Simulation summary

With PBEsol+DMFT, we obtain for TiPt2Se5Te (Cm) a calculated band gap Eg of 0.2 eV.
Calculations on Pt5Cu7 (C222) with r2SCAN meta-GGA yield an enthalpy of formation of -0.2 eV atom⁻¹.
With r2SCAN meta-GGA, we obtain for the (10-11) face of SrZnPdF6 (P312) (outermost layer F, subsurface F and Zn and, on the other side, outermost layer F, subsurface F and Pd) an avg. surface energy γs of 0.47 J m-2, a position of filled surface states above the valence band edge of 0.51 eV, a depth of empty surface states below the conduction band minimum of 0.14 eV and a mean direction-averaged surface stress (tensile positive) of 0.9 N/m.
Calculations on MnZr4(PO4)6 (R-3) with r2SCAN+U yield an elastic tensor component C11 of 194 GPa, an elastic tensor component C12 of 93.2 GPa, an elastic tensor component C13 of 62.6 GPa, an elastic tensor component C33 of 119 GPa, an elastic tensor component C44 of 43.3 GPa and an elastic tensor component C14 of -6.3 GPa.
Calculations on yttrium aluminum gallium garnet (Y3Ga3Al2O12) with r2SCAN meta-GGA yield a density of 5.34 g cm⁻³, an energy above the convex hull of competing phases of -7 meV/atom and a cohesive energy of the solid of 6.24 eV atom⁻¹.
Calculations on the (101) face of Sc5Si3 (I4/mcm) (t_film = 11.9 Å) with HSE06 hybrid DFT yield a calculated band gap Eg of 0.0 eV. When bulk Sc5Si3 (P63/mcm) is measured, the band gap is 0 eV (metallic, no gap).
Calculations on Be8SnSi8Sb15 (C2) with HSEsol yield a net magnetic moment μ of 0.0 μB/atom.
With r2SCAN meta-GGA, we obtain for Nb4Pd (C2/m) an average volume of niobium atoms by Bader partitioning of 16.7 Å³ and an average volume of palladium atoms by Bader partitioning of 19.4 Å³.
With r2SCAN meta-GGA, we obtain for Pd4ZnAl3 (R-3m) a B0 of 167 GPa.
With r2SCAN meta-GGA, we obtain for the (111) face of BiCuO2 (C2/m) (outermost layer O, subsurface O and Bi2Cu2, from the bulk band edges) a valence band maximum below the vacuum level of 4.7 eV.
Calculations on C on the Zr site in a-O66.67Zr33.33 with HSE06 hybrid DFT (remark: this method failed its lab check; a learned potential made the glass) yield a std. dev. of the 0/-2 charge transition level (above VBM, over sites) of 0.11 eV.
Calculations on MnNb3S6 (P6322) with r2SCAN meta-GGA yield an average volume of manganese atoms by Bader partitioning of 10.9 Å³, an average volume of niobium atoms by Bader partitioning of 13.1 Å³ and an average volume of sulfur atoms by Bader partitioning of 22.4 Å³.
With GGA-PBEsol, we obtain for Mg2ScAl3O8 (R-3m) a VRH shear modulus G of 90.24 GPa, a Young's modulus E in the Hill approximation of 231.7 GPa, a maximum zone-centre vibrational frequency of the computational cell of 707.0 cm^-1, a mixing energy relative to MgAl2O4 and MgSc2O4 in the Fd-3m structure of 35.71 meV/atom, a νH of 0.284 and an aggregate compressional wave velocity VP of 9.174 km/s.
With r2SCAN meta-GGA, we obtain for ScPd3Ga (Cmcm) an average imaginary part of the interband relative permittivity (800–2500 nm) of 29.
Calculations on K7Cu5Si5H10 (P321) with HSE06 hybrid DFT yield a calculated minimum vertical gap between the valence and conduction bands of 2.19 eV, a density of 1.91 g cm⁻³ and an energy above the convex hull of competing phases of 201 meV/atom.
With PBEsol+DMFT, we obtain for Pt on the Cr site in KCrS2 (potassium chromium disulfide) (R3m) (substitution level 1/7) a largest screened d-shell local moment in the paramagnetic phase of 3.183 Bohr magnetons and a maximum instantaneous local moment of a d shell of 3.381 Bohr magnetons.